crystal	symmetry	case	method	result
Ti5Sn3	P63/mcm	Sc substituting for Ti (15-fold site), 1 in 20	PBEsol	substitution energy E_sub -0.6 eV
NaAgFeBr5	C2/c	-	r2SCAN+U+rVV10	VB1–VB2 splitting in the spin channel of the VBM 0.05 eV
C9H5N3	P21/c	nitrogen-site vacancy, Wyckoff 4e, x = 0.38, y = 0.04, z = 0.66, equilibrated with the competing phases the compound would decompose into	r2SCAN+rVV10 with HSE06 band edges	defect formation energy ΔHD,q (q = +1, EF = EV) 0.87 eV; defect formation energy ΔHD,q (q = 0, EF = EV) 0.90 eV; defect formation energy ΔHD,q (q = -1, EF = EV) 3.04 eV
TiVWIr	F-43m	-	r²SCAN	⟨q_Bader⟩(Ti) 1.39 e; ⟨q_Bader⟩(V) 1.07 e; ⟨q_Bader⟩(W) -0.50 e; ⟨q_Bader⟩(Ir) -1.96 e